Computed values

When In6Se7 in P21/m is calculated with r²SCAN+rVV10, the B/G ratio is 1.97, the longitudinal elastic wave velocity (v$_{l}$) is 3.39 km s⁻¹, the shear-wave speed c$_{s}$ is 1.87 km s⁻¹, the mean sound velocity v$_{m}$ is 2.08 km s⁻¹, the Debye temperature θ$_{D}$ is 210 K and the minimal lattice thermal conductivity (k$_{min}$) is 0.46 W m⁻¹ K⁻¹.
When a (11-20) slab of ordered Hf$_{0.5}$Ti$_{0.5}$N in R-3m (4.6 Å thick layer) is calculated with hybrid DFT (HSE06), the work function Φ is 3.2 eV.
We ran DFT (r2SCAN) on AlOsO$_{4}$ in P-1 and found that its G is 148 GPa and its Young's modulus is 370 GPa.
When Na$_{2}$Mo$_{2}$O$_{7}$ in Cmce (at T = 300 K) is calculated with DFT (r2SCAN), the lattice component of thermal conductivity (κ$_{l}$) is 1.6 W m⁻¹ K⁻¹, the isotopically pure lattice thermal conductivity is 1.7 W m⁻¹ K⁻¹, the lattice thermal conductivity κ$_{L}$ for 100 nm grains is 1.5 W m⁻¹ K⁻¹, the phononic thermal diffusivity is 0.74 mm²/s, the volumetric heat capacity at constant volume is 2.22 MJ/(m³ K) and the anharmonic phonon linewidth as a percentage of phonon frequency (weighted by heat capacity) is 4.1.